Calculated properties

Crystal, Symmetry, System, Theory, Remark, Result, experimental value
Ir8Pd, #139, "(110) surface, 11.5 Å thick", PBEsol+DMFT, -, γ 25.623 mJ/(mol K²), -
RhPdZnSn, I-4m2, -, r2SCAN meta-GGA, -, energy above the convex hull 80 meV atom⁻¹; cohesive energy 4.03 eV atom⁻¹; total density of states (TDOS) at E_F 0.38 per eV per atom; γ_bare 3.56 mJ/(mol K²); D_calc 10.6 g/cm^3; formation energy with SOC -0.462 eV atom⁻¹, -
Mn2P2S7, C2, -, r2SCAN meta-GGA, -, S_vib at 50 K 37 J/(mol K); S_vib at 100 K 104 J/(mol K); S_vib at 200 K 220 J/(mol K); S_vib at 298 K 308 J/(mol K); S_vib at 600 K 484 J/(mol K); S_vib at 1000 K 620 J/(mol K), -
Au8Ga, #71, -, r2SCAN meta-GGA, -, energy above the convex hull 35 meV atom⁻¹; cohesive energy 3.37 eV atom⁻¹; total density of states (TDOS) at E_F 0.29 per eV per atom; γ_bare 6.30 mJ/(mol K²); D_calc 17.5 g/cm^3; formation energy with SOC -0.018 eV atom⁻¹, -
Ti3Au5, #123, applied [001]–[100] shear of +1.5%, PBEsol+DMFT, -, γ 26.496 mJ/(mol K²), -
YCo2Mg3, #191, -, PBEsol+DMFT, -, γ 72.96 mJ/(mol K²), -
CuInTe2, #160, -, r2SCAN+rVV10, -, energy above the convex hull 50 meV atom⁻¹; cohesive energy 3.23 eV atom⁻¹; total density of states (TDOS) at E_F 0.07 per eV per atom; γ_bare 0.72 mJ/(mol K²); D_calc 6.05 g/cm^3; formation energy with SOC -0.277 eV atom⁻¹, "CuInTe2 (I-42d): cohesive energy 2.78 eV per atom (mass spectrometry), formation enthalpy -0.2775 eV/atom; CuInTe2 (chalcopyrite, I-42d): density 6 g/cm³"
BaCoAuP, #129, "(100) surface, 5.7 Å thick", PBEsol+DMFT, -, γ 11.756 mJ/(mol K²), -
Ag2MnTe3, C2/c, -, r2SCAN+rVV10, -, energy above the convex hull 62 meV atom⁻¹; cohesive energy 3.07 eV atom⁻¹; total density of states (TDOS) at E_F 0.30 per eV per atom; γ_bare 4.32 mJ/(mol K²); D_calc 7.16 g/cm^3; formation energy with SOC -0.180 eV atom⁻¹, -
SrGeSe2, Pmc21, -, r2SCAN+rVV10, -, heat capacity at constant volume (50 K) 42.0 J/(mol K); heat capacity at constant volume (100 K) 74.8 J/(mol K); heat capacity at constant volume (200 K) 92.0 J/(mol K); heat capacity at constant volume (298 K) 96.0 J/(mol K); heat capacity at constant volume (600 K) 98.8 J/(mol K); heat capacity at constant volume (1000 K) 99.6 J/(mol K), -
rock-salt KCl, Fm-3m, -, PET-OMAD-S (machine-learned potential), -, average linear thermal expansion coefficient at room temperature 40.18 ×10⁻⁶ K⁻¹; Gruneisen gamma at room temperature 1.633; isobaric heat capacity at room temperature 51.50 J/(mol K); S(298.15 K) 84.28 J/(mol K), "linear thermal expansion coefficient 36.5 10⁻⁶/K (rocksalt), Grüneisen parameter 1.6 (298 K, thermal expansion), heat capacity 51.5 J/(mol K) (298.15 K), standard entropy 19.8 cal/(mol K) (298 K, heat capacity integration)"
Ti5NbO12, #12, -, "r2SCAN, quasi-harmonic to first order, at constant pressure, with the electrons' part, if any", -, constant-pressure heat capacity C_p at room temperature computed with the r2SCAN functional 356 J/(mol K), -
YPdCu, #63, -, r2SCAN meta-GGA, -, energy above the convex hull 48 meV atom⁻¹; cohesive energy 4.63 eV atom⁻¹; total density of states (TDOS) at E_F 0.55 per eV per atom; γ_bare 3.87 mJ/(mol K²); D_calc 7.70 g/cm^3, -
Y2TiAl9, #164, -, PBEsol+DMFT, -, γ 10.18 mJ/(mol K²), -
Ni3Se4, #166, at the lattice parameters of Pt3Se4, PBEsol+DMFT, -, γ 13.538 mJ/(mol K²), -
Sr8InGa2, C2/m, -, r2SCAN meta-GGA, -, energy above the convex hull 14 meV atom⁻¹; cohesive energy 2.34 eV atom⁻¹; total density of states (TDOS) at E_F 0.32 per eV per atom; γ_bare 8.4 mJ/(mol K²); D_calc 3.66 g/cm^3, -
Co6Ga5Ge, #65, "(010) surface, 18.1 Å thick", PBEsol+DMFT, -, γ 32.29 mJ/(mol K²), -
VS, #187, -, DFT (PBEsol), -, S(298.15 K) 38.40 J/(mol K), "VS (B8, P63/mmc): standard entropy 60.7 J/(mol K) (298 K)"
a-Si39C25N36 (density 3.017 g/cm³), -, -, r2SCAN+rVV10, a learned potential made the glass, vibrational contribution to the entropy at room temperature 1.147 k_B per atom; phonon zero-point energy 114 meV atom⁻¹, -
W2Rh3Pt3, Pm, -, r2SCAN meta-GGA, -, energy above the convex hull 37 meV atom⁻¹; cohesive energy 6.42 eV atom⁻¹; total density of states (TDOS) at E_F 0.98 per eV per atom; γ_bare 18.48 mJ/(mol K²); D_calc 17.88 g/cm^3; formation energy with SOC -0.250 eV atom⁻¹, -
FeAlSn, I4mm, -, PBEsol+DMFT, -, γ 31.08 mJ/(mol K²), -
Ti2Ni, #227, -, r2SCAN meta-GGA, -, energy above the convex hull 0.0 meV atom⁻¹; cohesive energy 4.95 eV atom⁻¹; total density of states (TDOS) at E_F 1.07 per eV per atom; γ_bare 7.56 mJ/(mol K²); D_calc 5.78 g/cm^3, -
NbNiB3, Cmcm, -, "r2SCAN, harmonic, at constant volume", -, "constant-volume heat capacity at 298 K (r2SCAN, harmonic approximation) 85.5 J/(mol K)", -
Zr5Pt3, #193, -, "a learned potential, harmonic, at constant volume, without any electrons' part, on a structure that the potential relaxed and DFT didn't", -, harmonic phonon heat capacity at 298 K calculated with a machine-learned potential 192.0 J/(mol K), -